First-principles data

| compound | space group | system | functional | remark | result |
|---|---|---|---|---|---|
| cubic spinel Zn2GeO4 | Fd-3m | - | DFT-r2SCAN | - | mean onsite force constant of the zinc atoms 151 N/m; mean onsite force constant of the germanium atoms 505 N/m; mean onsite force constant of the oxygen atoms 222 N/m |
| trigonal YAlN2 | P3m1 | +3% uniaxial strain along [1-100] | PBEsol on HSE06 bands+SOC | - | directionally averaged electron mobility at 300 K 348.2 cm² V⁻¹ s⁻¹; longitudinal electron mobility (parallel to stress, 300 K) 373.4 cm² V⁻¹ s⁻¹; average electron mobility perpendicular to the stress at 300 K 335.6 cm² V⁻¹ s⁻¹ |
| orthorhombic La4PdSn3 | Pmm2 | - | DFT-r2SCAN | - | ΔHf -0.85 eV per atom |
| HfZrO4 | Cmmm | oxygen monovacancy, site 4j at 0 0.19 0.5 | DD-RSH-CAM | further charges may be stable | free-to-bound emission linewidth at 300 K (hole capture in charge state +1) 0.68 eV |
| tetragonal W8Fe | I4/mmm | - | DFT-r2SCAN | - | relative change in magnetic moment per unit volumetric strain, (dM/M)/(dV/V) 1.77; bulk modulus (K) 297 GPa |
| monoclinic TiTeSe2 | Pm | +1.2% uniaxial strain along [100] | mBEEF | doubtful: the average over energy may be far from the value at the Fermi level itself, and can even change the other way | density of states N(E) averaged over approximately EF ± 0.2 eV 0.158 states/eV per atom |
| orthorhombic Rb2Ag2VTe4 | C222 | - | r²SCAN+rVV10 | - | μ0M 0.039 T; spin polarisation at the Fermi level 100 % |
| orthorhombic Ba4AuZn2 | Cmcm | - | DFT-r2SCAN | - | Zn–Zn nearest-neighbor distance 2.49 Å; minimum barium–zinc bond distance d_min 3.34 Å; minimum barium–gold bond distance d_min 3.36 Å |
| rhombohedral AsP | R-3m | - | r²SCAN+rVV10 | - | mean atoms-in-molecules (AIM) basin volume for As 23.8 Å3; mean atoms-in-molecules (AIM) basin volume for P 17.0 Å3 |
| orthorhombic Na3AsOS3 | Cmc21 | - | r²SCAN shifted to the HSE06 gap | - | refractive index along the a axis at 589 nm 2.08; n (E ∥ b, λ = 589 nm) 2.04; refractive index nc at 589 nm 1.87 |
| orthorhombic Ti4O | Pmmm | - | DFT-r2SCAN | - | abs. cross section per particle volume (small sphere in water, 400–700 nm) 13 μm²/μm³; abs. cross section per particle volume (small sphere in water, 700–1350 nm) 4.1 μm²/μm³ |
| triclinic C18H14MnN8O4 | P-1 | - | r²SCAN+rVV10 | - | Weiss constant θ -1.3 K |
| orthorhombic BaMnS2 | Cmcm | (100) slab, top layer BaMnS2, then BaMnS2 | r²SCAN+rVV10 | - | energy of occupied surface states above the valence band maximum 0.16 eV; direction-averaged surface stress (tensile positive) 0.2 N/m |
| tetragonal Ga2SbP | I-42d | temperature: 300, bands: hse06, carriers: electrons, doping: 19 | AMSET without the carriers' screening of phonons (r²SCAN's bands fitted to HSE06's, with spin-orbit coupling) | - | electron POP scattering rate at 300 K (undoped crystal) 5.6 per ps |
| orthorhombic Ti5Ge4 | Pnma | at 600 K | DFT-r2SCAN | - | median mean free path of heat-carrying phonons 18 nm; median speed of heat-carrying phonons 3.3 km s⁻¹; median heat-carrier lifetime 5.0 ps |
| tetragonal Ag5GaAs | P4/mmm | - | WC | - | density of states N(E) averaged over approximately EF ± 0.2 eV 0.319 states/eV per atom |